RbZnAlF6 [Pnma, No. 62]
functional: r²SCAN+rVV10
conventional cell volume (36 atoms): 474.8 Å³

Sr2Pd3AuBi4 [P-4m2, No. 115]
functional: r2SCAN
conventional cell volume: 261.9 Å³
number of formula units Z: 1
volume per atom: 26.19 Å³

CuAuSn [I4/mmm, No. 139]
functional: PBE
conventional cell volume (Z = 4): 224.9 Å³

zavaritskite (BiOF) [P4/nmm]
functional: vdW-DF-cx
conventional cell volume (6 atoms): 86.70 Å³